{"formula": "paraelectric hexagonal YMnO3", "sg": "P63/mmc", "xc": "r²SCAN+U", "average spin moment per Mn atom including induced moments [μ_B]": 4}
{"formula": "Ag2PdAlF6", "sg": "P-1", "xc": "r²SCAN", "average spin moment per Pd atom including induced moments [μ_B]": 1}
{"formula": "Ag2Cl4F2Os", "sg": "C2/m", "xc": "r²SCAN+rVV10", "average spin moment per Os atom including induced moments [μ_B]": 2}
{"formula": "AsCdCuHO5", "sg": "Pnma", "xc": "r²SCAN+U", "average spin moment per Cu atom including induced moments [μ_B]": 1}